Calculated properties

HSE06 + SOC gives hole carriers in CuAu-I ordered In₀.₅Ga₀.₅As an absolute Seebeck coefficient S(T = 600 K) at doping level N = 1e+18 cm⁻³ of 526 μV K⁻¹, an absolute Seebeck coefficient S(T = 600 K) at doping level N = 1e+19 cm⁻³ of 337 μV K⁻¹, an absolute Seebeck coefficient S(T = 600 K) at doping level N = 1e+20 cm⁻³ of 172 μV K⁻¹ and an absolute Seebeck coefficient S(T = 600 K) at doping level N = 1e+21 cm⁻³ of 69 μV K⁻¹.
r²SCAN+rVV10 gives SmAlSF₄ (P2₁/c) a formation energy from the elements of -3.63 eV atom⁻¹.
r2SCAN meta-GGA gives Nb2CoB2 (P4/mbm) a volumetric mass density of 7.81 g cm⁻³, a ΔE vs. competing phases of 18 meV/atom, an energy of cohesion of 6.66 eV atom⁻¹ and a total density of states (TDOS) at E_F of 0.31 per eV per atom.
r²SCAN+rVV10 gives a tetragonal Nb₄O₅ (100)/cubic GaP (110) stack (remark: this method failed a lab check: work of separation) a work of interfacial separation of 2.04 J m⁻².
r²SCAN with HSE06 band edges predicts that sulfur at the phosphorus position in 2-MnP₄ (site multiplicity 2, Wyckoff letter i, coordinates 0.24, 0.83, 0.12) has a (+1/0) donor level above the valence band of 0.88 eV and a (+1/0) donor level below the conduction band of 0.66 eV.
MACE-MPA-0 (machine-learned potential) gives Ti3Ta3C2N4 (P3m1) (remark: without LO-TO splitting) a top zone-centre optical mode of 607 1/cm.
r²SCAN+U predicts that KCuVCl₅ (C2/c) has a magnetic moment of 0.25 μ_B/atom.
r²SCAN+rVV10 gives C₁₃H₁₉ClO₃ (P1̄) an E_above_hull of 137 meV/atom, an energy of cohesion of 4.58 eV atom⁻¹ and a volumetric mass density of 1.47 g cm⁻³.